Compound & Space group & Case & Theory & Remark & Result \\
\hline
PdAuAl4 & P4/mmm & - & DFT-r2SCAN & - & DOS at E$_{F}$ 0.35 per eV per atom \\
NpMnRbBr$_{6}$ & P$\bar{3}$1c & - & r2SCAN+U & - & ΔE$_{f}$ -1.73 eV/atom \\
C6H4Ag2AsNO6 & P21 & - & r2SCAN+rVV10 & - & energy above hull (E$_{hull}$) 433 meV/atom; atomization energy per atom 4.68 eV/atom; ρ$_{calc}$ 3.36 g/cm3 \\
ZnPt$_{9}$Sc$_{2}$ & P4/mmm & $\mathrm{H_{i}}^{0}$ center, 24-atom cell & r2SCAN+SOC & - & N(E) within ~0.4 eV of E$_{F}$ 0.592 states/eV per atom \\
InAl4PAs4 & R3m & - & DFT-r2SCAN & - & lattice parameter a 4.044 Å; unit-cell parameter c 49.63 Å \\
Ta$_{2}$As$_{3}$P & C2/m & $\mathrm{Pb_{As}}$ center (8-fold site), 1 in 18 & DFT-r2SCAN & - & lattice parameter a 9.345 Å; cell length b 3.406 Å; unit-cell parameter c 13.44 Å; avg. dopant–NN distance (8 neighbors) 2.951 Å; volume change per atom 1.291 % \\
TiCu$_{2}$Te$_{3}$ & C2/m & - & r2SCAN with spin–orbit coupling & The undoped crystal's own electrons and holes change the coefficient by 10 μV/K or more up to 10²⁰ per cm³ at 300 K, up to 10²⁰ at 600 K and up to 10²⁰ at 900 K, and the second set's often at heavier doping and lower temperature too. Those values hang on the overlap, and on giving electrons and holes the same relaxation time. r2SCAN can close a real gap & intrinsic Seebeck coefficient along the direction of highest electrical conductivity at 300 K 22 uV/K; intrinsic Seebeck coefficient along the direction of highest electrical conductivity at 900 K 11 uV/K; intrinsic thermopower along the second most conductive direction at 300 K 51 uV/K; intrinsic thermopower along the second most conductive direction at 600 K 78 uV/K; intrinsic thermopower along the second most conductive direction at 900 K 75 uV/K \\
Y2Au4ZnGa3 & P-4m2 & - & DFT-r2SCAN & - & Re(ε) at 633 nm -8.8; imaginary part of the relative permittivity at 633 nm 11 \\
Lu2WO6 & P2/c & - & DFT-r2SCAN & - & Froehlich coupling parameter of the electron polaron 4.60; electron polaron binding energy 333 meV; effective LO phonon energy ħω_LO 68 meV \\
LaRu2Al10 & Cmcm & - & DFT-r2SCAN & - & C11 237 GPa; C12 56.3 GPa; C13 62.0 GPa; C22 260 GPa; C23 54.6 GPa; C33 229 GPa \\
VNbHf$_{2}$N$_{4}$ & P$\bar{1}$ & P-1 order with 60% unlike pairs & PET-MAD-S 1.6 (machine-learned potential) & - & V/N 10.8 A^3/atom \\
La2PtAgZn & P21/m & - & DFT-r2SCAN & - & mean Bader atomic volume of lanthanum 24.5 Å3; mean Bader atomic volume of platinum 26.9 Å3; mean Bader atomic volume of silver 30.0 Å3; mean Bader atomic volume of zinc 18.6 Å3 \\